Simulation summary

DFT (r2SCAN) gives Ba8W16SiO72Te7 (Cm) a unit-cell volume of 3064 Å³, a number of atoms in the cell of 208 and a volume per atom of 14.73 Å³. hybrid DFT (HSE06) predicts that Sr2SbAsO6 (C2/m) has a unit-cell volume of 264.9 Å³ and a number of atoms in the cell of 20. DFT (PBEsol) predicts that HfS2 (Fd-3m) has a unit-cell volume (48 atoms) of 1055 Å³. r2SCAN+rVV10 gives SnS (P21/m) a unit-cell volume (Z = 2) of 96.92 Å³. DFT (PBEsol) gives Sn9Pb (C2) a unit-cell volume of 546.7 Å³ and a number of atoms in the cell of 20. DFT (PBEsol) gives FeRuSr2O6 (P4/mmm) a unit-cell volume (10 atoms) of 115.4 Å³. AM05 gives double perovskite WCdBa2O6 a unit-cell volume (Z = 4) of 581.7 Å³. PBE+U gives Fe2RbP6O18 (P-1) a unit-cell volume (Z = 1) of 402.6 Å³.